Computed values

Within r2SCAN meta-GGA, Tb5YN4 (P-3m1) (remark: 4f moments left out; the magnetic order is undecided) is found to have a magnetization M of 0.00 Bohr magnetons per atom.
Within r²SCAN+U, spinel calcium chromite is found to have a magnetization M of 0.86 Bohr magnetons per atom.
Within HSE06 hybrid DFT, a (11-20)-oriented PbMn2Cl6 surface (P-31m) (9.7 Å slab) is found to have a magnetization M of 1.11 Bohr magnetons per atom.
Within r2SCAN meta-GGA, RaEu2F8 (C2/m) is found to have a magnetization M of 0.00 Bohr magnetons per atom.